| Crystal | Space group | Case | Theory | Result | experimental value |
|---|---|---|---|---|---|
| Bi₃Y₅ | I4/mmm | - | r2SCAN+rVV10 | density 7.39 g/cm³; energy above competing phases 33 meV/atom; cohesive energy 4.53 eV/atom; states at Fermi level 0.49 per eV per atom | - |
| delta1-molybdenum mononitride | - | - | PBEsol | density 9.223 g/cm³; mean distance to the nearest neighbour 2.166 Å; lattice constant a 2.845 Å; lattice constant c 2.825 Å; mean distance from the N site to its 6 nearest neighbours 2.166 Å | a = 2.86, c = 2.804 Å (WC type); MoN (phase not stated): density = 9180 kg/m³ |
| tetragonal bismuth(III) oxychloride | P4/nmm | - | r2SCAN+D4 | density 7.70 g/cm³; energy above competing phases -112 meV/atom | density = 7.72 g/cm³ (bismoclite) |
| Li3H2F | Immm | - | r2SCAN+rVV10 | density 1.45 g/cm³; energy above competing phases 19 meV/atom; cohesive energy 3.10 eV/atom | - |
| Y₃La | Pm3̄m | spin-unpolarized | r2SCAN | density 4.90 g/cm³; cohesive energy 3.99 eV/atom; states at Fermi level 1.94 per eV per atom | - |
| Y₂CaS₂F₄ | I4/mmm | - | r2SCAN | density 4.33 g/cm³; energy above competing phases 11 meV/atom; cohesive energy 5.84 eV/atom | - |
| Cs2TiS3 | Cmcm | - | r2SCAN+rVV10 | density 3.70 g/cm³; energy above competing phases -78 meV/atom; cohesive energy 4.28 eV/atom | - |
| Y2Fe2Ga2C | C2/m | - | r2SCAN | density 6.21 g/cm³; energy above competing phases 21 meV/atom; cohesive energy 4.87 eV/atom; states at Fermi level 0.56 per eV per atom | - |
| La₃Ca | Pm3̄m | - | r2SCAN+rVV10 | density 5.07 g/cm³; cohesive energy 3.63 eV/atom; states at Fermi level 1.587 per eV per atom | - |
| LuOBr | P4/nmm | - | r2SCAN+rVV10 | density 7.74 g/cm³; cohesive energy 6.15 eV/atom | - |
| EuLiF₃ | Pnma | - | r2SCAN+rVV10 | density 6.28 g/cm³; energy above competing phases 17 meV/atom; cohesive energy 5.08 eV/atom | - |
| MnOBr | P2₁/m | - | r2SCAN+rVV10 | density 4.59 g/cm³; energy above competing phases 56 meV/atom; cohesive energy 4.19 eV/atom | - |
| GaNi₂Mn₃ | Pmmm | - | r2SCAN | density 7.46 g/cm³; energy above competing phases 44 meV/atom; cohesive energy 3.88 eV/atom; states at Fermi level 0.47 per eV per atom | - |
| ScCuS₂ | Pnma | - | r2SCAN+rVV10 | density 3.99 g/cm³; energy above competing phases 11 meV/atom; cohesive energy 5.12 eV/atom | - |
| YPtCl7 | R3 | - | r2SCAN+D4 | density 3.55 g/cm³; energy above competing phases 30 meV/atom | - |
| ZnIr | P6̄m2 | - | r2SCAN | density 15.46 g/cm³; cohesive energy 4.52 eV/atom; states at Fermi level 0.37 per eV per atom | - |
| VCrBr₄ | C2/c | - | r2SCAN+U | density 4.30 g/cm³; energy above competing phases 9 meV/atom | - |
| BaAl2O4 | R-3 | - | r2SCAN | density 3.42 g/cm³; energy above competing phases 191 meV/atom; cohesive energy 6.08 eV/atom | BaAl2O4 (P63): density = 3.99 g/cm³ |
| NbSc₃H₈ | Pm3̄m | - | r2SCAN | density 3.79 g/cm³; energy above competing phases -29 meV/atom; cohesive energy 3.76 eV/atom; states at Fermi level 0.07 per eV per atom | - |
| MnVAs | F4̄3m | - | r2SCAN | density 6.41 g/cm³; cohesive energy 3.92 eV/atom; states at Fermi level 0.384 per eV per atom | - |
| K₂GeO₃ (potassium metagermanate) | Cmc2₁ | - | r2SCAN+rVV10 | density 3.09 g/cm³; cohesive energy 4.36 eV/atom | K2GeO3 (phase not stated): density = 3.4 g/cm³ (294.65 K) |
| AlBaRbF₆ | P6₃mc | - | r2SCAN | density 4.57 g/cm³; energy above competing phases -4 meV/atom; cohesive energy 5.15 eV/atom | - |
| FePbAs | Pmma | - | r2SCAN | density 8.57 g/cm³; cohesive energy 3.40 eV/atom; states at Fermi level 0.402 per eV per atom | - |
| AuRbF₆ | Pa3̄ | spin-unpolarized | r2SCAN | density 4.94 g/cm³; cohesive energy 2.87 eV/atom | - |